Calculated properties

1. A15 Nb3Rh, Sb substitutional on Rh (Sb_Rh), 1 in 8: TM density of states N(E) averaged over approximately EF ± 0.4 eV 0.905 states/eV per atom
2. As5In8N3 [I-4m2, #119]: vdW-DF3-opt1 density of states N(E) averaged over approximately EF ± 0.4 eV 0.240 states/eV per atom
3. D022 VAl3 [I4/mmm], Au substituting for V, 11.1% Au: PBEsol density of states N(E) averaged over approximately EF ± 0.4 eV 0.370 states/eV per atom
4. Co2Ni9As [P4/mmm], -2.4% biaxial strain in the (001) plane, other dimensions held: v2-sregTM density of states N(E) averaged over approximately EF ± 0.4 eV 1.034 states/eV per atom, spin polarisation near the Fermi level -59.34 %, maximum local spin moment 1.798 μB
5. NbS6Se4Sn4 [P3m1, #156]: r2SCAN density of states N(E) averaged over approximately EF ± 0.4 eV 0.175 states/eV per atom
6. lead palladium oxide [Imma, #74], neutral Pb monovacancy (V_Pb), 32-atom cell: r2SCAN+rVV10 density of states N(E) averaged over approximately EF ± 0.4 eV 0.328 states/eV per atom
7. AlBaIrO6 [P312, #149]: r2SCAN density of states N(E) averaged over approximately EF ± 0.4 eV 0.566 states/eV per atom
8. Pd5TeY [P4/mmm, #123], neutral Y monovacancy (V_Y), 28-atom cell: OFR2 density of states N(E) averaged over approximately EF ± 0.4 eV 0.385 states/eV per atom
9. Nb2Cr3Mo [R-3m]: OFR2 density of states N(E) averaged over approximately EF ± 0.4 eV 1.107 states/eV per atom, alloy formation enthalpy from the Fd-3m parent compounds NbCr2 and NbMo2 27.43 meV/atom
10. Ag4BaMg2Sr5 [I4/mmm, #139]: HISS density of states N(E) averaged over approximately EF ± 0.4 eV 0.714 states/eV per atom
11. C4SiSn7 [P3m1, #156]: SCAN density of states N(E) averaged over approximately EF ± 0.4 eV 0.275 states/eV per atom
12. In2Ga2N3As [P3m1]: MS2 density of states N(E) averaged over approximately EF ± 0.4 eV 0.076 states/eV per atom
13. Zr3FeAl3Si2 [P31m]: PBEsol density of states N(E) averaged over approximately EF ± 0.4 eV 0.653 states/eV per atom
14. In4Ir2Y3 [P-6, #174], Au substitutional on Ir (Au_Ir) (next to 3 In and 6 Y), 25% Au: LDA density of states N(E) averaged over approximately EF ± 0.4 eV 0.531 states/eV per atom
15. Cu4PdPt4 [I4/mmm, #139], neutral H interstitial (H_i), 27-atom cell: AM05 density of states N(E) averaged over approximately EF ± 0.4 eV 0.764 states/eV per atom
16. Al2Mo3V6Zn [Immm, #71]: vdW-DF-cx density of states N(E) averaged over approximately EF ± 0.4 eV 1.022 states/eV per atom
17. AuCd5 [P2_1/m, #11]: r2SCAN density of states N(E) averaged over approximately EF ± 0.4 eV 0.280 states/eV per atom
18. In3PtTi12 [P4/mmm, #123]: HSE06 density of states N(E) averaged over approximately EF ± 0.4 eV 0.913 states/eV per atom
19. Hf2Si [I4/mcm]: MVS density of states N(E) averaged over approximately EF ± 0.4 eV 0.339 states/eV per atom
20. CdHgSe2 [P4/nmm, #129], 2 + 2 superlattice: r2SCAN density of states N(E) averaged over approximately EF ± 0.4 eV 0.410 states/eV per atom
21. VSnS4 [P21/c], neutral V vacancy, 24-atom cell: BLYP density of states N(E) averaged over approximately EF ± 0.4 eV 0.498 states/eV per atom, spin polarisation near the Fermi level 11.18 %, total magnetization of the cell 2.317 μB, maximum local spin moment 1.388 μB
22. Se8Ti3Zr5 [Cm, #8]: PBEsol density of states N(E) averaged over approximately EF ± 0.4 eV 0.501 states/eV per atom
23. Al3CdP2Ti12 [P-6, #174]: rMS-RPBEl density of states N(E) averaged over approximately EF ± 0.4 eV 0.984 states/eV per atom, alloy formation enthalpy from the P-62m parent compounds Ti6Cd2P and Ti6Al2P 3.703 meV/atom
24. NiPtRu4 [Pm, #6]: r2SCAN+rVV10 density of states N(E) averaged over approximately EF ± 0.4 eV 1.128 states/eV per atom
25. LaMoO4 [C2/c, #15]: HSE06 density of states N(E) averaged over approximately EF ± 0.4 eV 0.006 states/eV per atom, maximum local spin moment 0.545 μB
26. pentamolybdenum trisilicide [C2/c, #15], C substitutional on Si (C_Si) (next to 8 Mo and 2 Si), 1 in 12: r2SCAN density of states N(E) averaged over approximately EF ± 0.4 eV 0.648 states/eV per atom
27. In7Zn5 [Pmm2], on the lattice of In7Sn5: vdW-DF3-opt1 (remark: doubtful) density of states N(E) averaged over approximately EF ± 0.4 eV 0.462 states/eV per atom
28. Ag2AuMg3Pd6 [C2/m, #12], +1.6% biaxial strain in the (001) plane: optB88-vdW density of states N(E) averaged over approximately EF ± 0.4 eV 0.380 states/eV per atom
29. Fe5GaAl2 [I4/mmm]: HSE06 density of states N(E) averaged over approximately EF ± 0.4 eV 0.349 states/eV per atom, spin polarisation near the Fermi level -33.48 %, maximum local spin moment 2.784 μB
30. C4Hf3O2S2Sn5 [Pm, #6]: SCAN+rVV10 density of states N(E) averaged over approximately EF ± 0.4 eV 0.164 states/eV per atom
31. Mo2S8TaTi [P-6m2, #187]: TPSS density of states N(E) averaged over approximately EF ± 0.4 eV 0.306 states/eV per atom
32. Hf3IrSb2Zr3 [P31m, #157]: LDA density of states N(E) averaged over approximately EF ± 0.4 eV 0.779 states/eV per atom